WC gives Cs2AgAsBr6 [Fm-3m] a unit-cell volume (Z = 4) of 1279 Å³.

hybrid DFT (HSE06) gives orthorhombic Al2SiO4(OH)2 [#62] a unit-cell volume of 356.8 Å³ and a number of atoms in the cell of 44.

N12 gives tetragonal Y2CoAl4Ge2 (yttrium cobalt aluminum germanide) [#139] a unit-cell volume (Z = 2) of 318.1 Å³.

DFT-PBEsol predicts that trigonal Cr-Fe compound Cr2Fe [#164] has a unit-cell volume of 33.02 Å³ and a number of formula units Z of 1.

optB86b-vdW predicts that trigonal TlPd2Se3 (thallium palladium selenide) [#164] has a unit-cell volume (12 atoms) of 272.0 Å³.

DFT (r2SCAN) gives Co2NiInN [P4/mmm] a unit-cell volume of 56.15 Å³, a number of formula units Z of 1 and a volume per atom of 11.23 Å³.

DFT-PBE predicts that β-GaAlO3 has a unit-cell volume of 204.1 Å³ and a number of atoms in the cell of 20.

r2SCAN+rVV10 gives CaLaRh [R-3m] a unit-cell volume (hexagonal axes, Z = 6) of 563.0 Å³ and a volume per atom of 31.28 Å³.